DFT results

We ran r2SCAN on Ca3Y5 (space group P4/mmm) and found that its volume of the conventional unit cell (Z = 1) is 294.8 Å³.